Task: estimate the r2SCAN result for the (10-10) surface of Zr4SiC2 in P63/mmc.
Answer: work function 3.2 eV

Q: What does r2SCAN give for the (102) face of tetragonal FeTa4SiB2 in #140?
A: The work function is 4.2 eV.

Q: What does r2SCAN give for the (100) face of orthorhombic PdIrMg4La2 in #38 (half a plane of Mg termination above Mg and LaIr)?
A: The work function is 3.3 eV.

Q: What does r2SCAN give for the (20-1) face of monoclinic Fe2Er2Si2C in #12 (ErSi termination above Fe)?
A: The work function is 3.3 eV.

Task: estimate the HSE06 result for the (100) face of tetragonal ZrSc2YSb2 in #107 (4.2 Å thin film).
Answer: work function 3.4 eV

Task: estimate the r2SCAN result for the (10-10) surface of D019 Co3Pt in P63/mmc (ending in Pt over Co).
Answer: work function 5.0 eV

Task: estimate the r2SCAN result for the (20-21) face of NiAs-type SnIr in #194.
Answer: work function 4.4 eV

Q: What does r2SCAN give for the (010) face of orthorhombic In2RhBa in #63 (Ba termination above 2 In)?
A: The work function is 2.0 eV.